First-principles data

formula	symmetry	method	absorption of a small sphere in water (400 to 700 nm) [μm²/μm³]	absorption of a small sphere in water (700 to 1350 nm) [μm²/μm³]
YScPt4In2	P-6m2, #187	r2SCAN	18	6.8
Sc2Hf3TiN6	C2/m, #12	r2SCAN	49	2.8